1. Y2ScZr (space group Amm2): DFT (r2SCAN) N_4d(EF) of Y in states/(eV·Y atom) 0.83, N_3d(EF) of Sc in states/(eV·Sc atom) 0.85, N_4d(EF) of Zr in states/(eV·Zr atom) 1.08